Calculated properties

rhombohedral strontium uranate; GGA-PBEsol (remark: without LO-TO splitting); highest-frequency Γ mode without LO–TO splitting 683 cm-1
orthorhombic TaCuZnGa [Pmmm]; r²SCAN; bulk resistivity times mean free path along the axis where the product is largest 20.1 ×10⁻¹⁶ Ω m²
monoclinic Ge2Br3F [C2/m]; r2SCAN+rVV10; volume 29 Å³/atom
rhombohedral BaIrH6 [R-3m]; r²SCAN; calculated electronic band gap 0.0 eV
triclinic IrSi3As2 [P1]; r²SCAN (remark: signs depend on the cell's orientation); linear electro-optic coefficient r62 0.34 pm/V; linear electro-optic coefficient r13 0.31 pm/V; linear electro-optic coefficient r22 -0.31 pm/V; linear electro-optic coefficient r52 0.29 pm/V; linear electro-optic coefficient r41 0.29 pm/V; linear electro-optic coefficient r43 0.22 pm/V
film of Ge (100) (Fd-3m) on AgLaOS (001) (P4/nmm); r2SCAN+rVV10 with HSE06 band edges; VBO (Ge relative to AgLaOS) 1.23 eV; CBO (Ge relative to AgLaOS) -0.50 eV
chalcopyrite In0.5Al0.5As, arsenic vacancy (V_As); r2SCAN+rVV10 with HSE06 band edges (remark: further charges may be stable); (1+/1-) CTL above the VBM 1.15 eV; (1+/1-) CTL below the CBM 0.49 eV
Cu2BeSiS4 [I-42m]; r²SCAN (remark: signs depend on the cell's orientation); piezoelectric matrix element e14 (stress-charge form) -0.11 C/m2; piezoelectric matrix element e36 (stress-charge form) 0.03 C/m2
tetragonal Zr4TiIn3 [I4/mmm]; r²SCAN; Vzz(Zr) -2.78 ×10²¹ V/m²; asymmetry parameter η of the Zr EFG tensor 0.56; modulus of the zirconium nuclear quadrupole coupling e²Qq/h 11.8 MHz; highest NQR transition frequency for Zr 3.36 MHz; Vzz(Ti) -5.51 ×10²¹ V/m²; asymmetry parameter η of the Ti EFG tensor 0.13
MgZr2Ni [P4mm]; r²SCAN; imaginary part of the interband dielectric function at 0.5 eV 35; imaginary part of the interband dielectric function at 0.75 eV 51; imaginary part of the interband dielectric function at 1 eV 43; imaginary part of the interband dielectric function at 1.25 eV 44; imaginary part of the interband dielectric function at 1.5 eV 31; imaginary part of the interband dielectric function at 2 eV 24
monoclinic Ga2AlCrSe6 [C2/c]; r²SCAN; isochoric specific heat capacity (298 K) 0.337 kJ/(kg K)
orthorhombic Ca6Pd5Sn [Immm]; r²SCAN; elastic modulus c11 89.7 GPa; elastic modulus c12 47.0 GPa; elastic modulus c13 33.5 GPa; elastic modulus c22 76.7 GPa; elastic modulus c23 47.6 GPa; elastic modulus c33 92.0 GPa
orthorhombic ScTi3CoPd11 [Amm2]; r²SCAN; ρ_calc 9.94 g/cm3; energy relative to the most stable decomposition products 29 meV/atom; atomisation energy per atom 4.90 eV/atom; electronic density of states at the Fermi level N(EF) 0.30 per eV per atom
Ca4Mg4O(PO4)4F3 [C2]; HSE; calculated electronic band gap 3.5 eV
orthorhombic Li4CuNBr2 [Immm]; r²SCAN; mean Li Bader volume 3.7 Å³; mean Cu Bader volume 21.6 Å³; mean N Bader volume 20.9 Å³; mean Br Bader volume 40.1 Å³
BaSc2Bi2S [P4/mmm]; r2SCAN+rVV10; formation enthalpy -1.4 eV/atom